| compound | symmetry | theory | result |
|---|---|---|---|
| Ag3BiS3 | R3c | r2SCAN | maximum TSM electromechanical coupling k² 11.6 %; maximum effective transverse piezoelectric stress constant of a clamped thin film 0.54 C/m² |
| Cu₆TaNbTe₈ | P4̄m2 | r²SCAN+rVV10 and r²SCAN | maximum TSM electromechanical coupling k² 0.4 %; maximum effective transverse piezoelectric stress constant of a clamped thin film 0.10 C/m²; highest piezoelectric harvester figure of merit 0.12 GPa |
| PtSnS | Pca2₁ | r2SCAN | maximum TSM electromechanical coupling k² 0.2 %; maximum effective transverse piezoelectric stress constant of a clamped thin film 0.33 C/m²; highest piezoelectric harvester figure of merit 0.5 GPa |
| wurtz-stannite Li₂CdSiS₄ | - | r2SCAN | maximum TSM electromechanical coupling k² 4.3 %; maximum effective transverse piezoelectric stress constant of a clamped thin film 0.34 C/m²; highest piezoelectric harvester figure of merit 1.7 GPa |
| C-type ferric metaphosphate | - | r²SCAN+U and HSE06 | maximum TSM electromechanical coupling k² 0.0 %; maximum effective transverse piezoelectric stress constant of a clamped thin film 0.04 C/m²; highest piezoelectric harvester figure of merit 0.03 GPa |
| RbSnIO₆ | P6₃22 | r2SCAN | maximum TSM electromechanical coupling k² 0.0 %; maximum effective transverse piezoelectric stress constant of a clamped thin film 0.01 C/m²; highest piezoelectric harvester figure of merit 0 GPa |
| Zr2Ni2InSb | I-42d | r2SCAN | maximum TSM electromechanical coupling k² 0.0 %; maximum effective transverse piezoelectric stress constant of a clamped thin film 0.10 C/m²; highest piezoelectric harvester figure of merit 0.05 GPa |
| Zn₃CoFe₈O₁₆ | P4̄m2 | r²SCAN+U and HSE06 | maximum TSM electromechanical coupling k² 0.0 %; maximum effective transverse piezoelectric stress constant of a clamped thin film 0.02 C/m²; highest piezoelectric harvester figure of merit 0 GPa |
| MgTe (magnesium telluride) | R3m | r²SCAN+rVV10 and r²SCAN | maximum TSM electromechanical coupling k² 2.4 %; maximum effective transverse piezoelectric stress constant of a clamped thin film 0.21 C/m²; highest piezoelectric harvester figure of merit 0.68 GPa |
| Mg₂InNbN₄ | Pmn2₁ | r2SCAN | maximum TSM electromechanical coupling k² 9.5 %; maximum effective transverse piezoelectric stress constant of a clamped thin film 1.21 C/m²; highest piezoelectric harvester figure of merit 12.3 GPa |
| Bi₂CuMnO₆ | C2 | r²SCAN+U and HSE06 | maximum TSM electromechanical coupling k² 8.4 %; maximum effective transverse piezoelectric stress constant of a clamped thin film 2.49 C/m²; highest piezoelectric harvester figure of merit 16.1 GPa |
| Y2(CO3)3 | I213 | r2SCAN | maximum TSM electromechanical coupling k² 0.9 %; maximum effective transverse piezoelectric stress constant of a clamped thin film 0.17 C/m²; highest piezoelectric harvester figure of merit 0.42 GPa |
| Zn₄Se₃S | P4̄3m | r2SCAN | maximum TSM electromechanical coupling k² 0.0 %; maximum effective transverse piezoelectric stress constant of a clamped thin film 0.03 C/m²; highest piezoelectric harvester figure of merit 0 GPa |
| hawleyite (cadmium monosulfide) | - | r2SCAN | maximum TSM electromechanical coupling k² 4.0 %; maximum effective transverse piezoelectric stress constant of a clamped thin film 0.33 C/m²; highest piezoelectric harvester figure of merit 1.3 GPa |
| Ca₂ZnAsP | Cmc2₁ | r2SCAN | maximum TSM electromechanical coupling k² 17.0 %; maximum effective transverse piezoelectric stress constant of a clamped thin film 1.33 C/m²; highest piezoelectric harvester figure of merit 10.8 GPa |
| Cu₂ZnSnS₄ (copper zinc tin sulphide) | P4̄2c | r2SCAN | maximum TSM electromechanical coupling k² 0.7 %; maximum effective transverse piezoelectric stress constant of a clamped thin film 0.20 C/m²; highest piezoelectric harvester figure of merit 0.38 GPa |
| wurtz-stannite Cu₂FeSiS₄ | - | r²SCAN and HSE06 | maximum TSM electromechanical coupling k² 0.6 %; maximum effective transverse piezoelectric stress constant of a clamped thin film 0.23 C/m²; highest piezoelectric harvester figure of merit 0.7 GPa |
| CuFeP₂O₇ | P1 | PBEsol+U | maximum TSM electromechanical coupling k² 3.0 %; maximum effective transverse piezoelectric stress constant of a clamped thin film 0.61 C/m²; highest piezoelectric harvester figure of merit 2.6 GPa |
| Zn₄MnSe₅ | Cm | r²SCAN and PBEsol+U | maximum TSM electromechanical coupling k² 0.0 %; maximum effective transverse piezoelectric stress constant of a clamped thin film 0.03 C/m²; highest piezoelectric harvester figure of merit 0.01 GPa |
| Co₂ScSnO₆ | R3 | r²SCAN+U and HSE06 | maximum TSM electromechanical coupling k² 1.5 %; maximum effective transverse piezoelectric stress constant of a clamped thin film 0.54 C/m²; highest piezoelectric harvester figure of merit 2.7 GPa |
| KZn4Sb3O12 | R3 | r2SCAN | maximum TSM electromechanical coupling k² 2.7 %; maximum effective transverse piezoelectric stress constant of a clamped thin film 0.64 C/m²; highest piezoelectric harvester figure of merit 5.2 GPa |
| In2TeSe2 | I41md | r²SCAN+rVV10 and r²SCAN | maximum TSM electromechanical coupling k² 1.9 %; maximum effective transverse piezoelectric stress constant of a clamped thin film 0.17 C/m²; highest piezoelectric harvester figure of merit 0.4 GPa |
| Mg2InMoO6 | P1 | r²SCAN+U and HSE06 | maximum TSM electromechanical coupling k² 7.9 %; maximum effective transverse piezoelectric stress constant of a clamped thin film 1.51 C/m²; highest piezoelectric harvester figure of merit 12.7 GPa |
| CaAl₂O₄ (calcium monoaluminate) | P2₁ | r2SCAN | maximum TSM electromechanical coupling k² 2.4 %; maximum effective transverse piezoelectric stress constant of a clamped thin film 0.38 C/m²; highest piezoelectric harvester figure of merit 1.8 GPa |